Computed values

| Crystal | Symmetry | Functional | Result |
|---|---|---|---|
| Pd3WSSe4 | No. 156 | r²SCAN+rVV10 | unit-cell volume 180.8 Å³; number of formula units Z 1 |
| Zr2CrCN2 | P-3m1 | PBE | cell volume V 67.84 Å³; number of atoms in the cell 6 |
| Ca2Ni3O8 | No. 12 | PET-OMat-S (machine-learned potential) | volume of the conventional unit cell (Z = 2) 294.5 Å³ |
| LiNiO2 | No. 14 | PET-OMat-S (machine-learned potential) | volume of the unit cell 68.75 Å³; number of formula units Z 2; volume per atom 8.594 Å³ |
| TiAg20Au15 | No. 25 | PBEsol | volume of the conventional unit cell 603.0 Å³; number of formula units Z 1 |
| Fe5Co2 | No. 166 | r²SCAN+rVV10 | cell volume (hexagonal axes, Z = 3) 238.3 Å³ |
| InGa3AsBi3 | No. 38 | PBEsol | conventional cell volume 491.9 Å³; number of atoms in the cell 16; volume per atom 30.74 Å³ |
| Zn2Ge | No. 225 | r2SCAN | conventional cell volume 212.1 Å³; number of atoms in the cell 12 |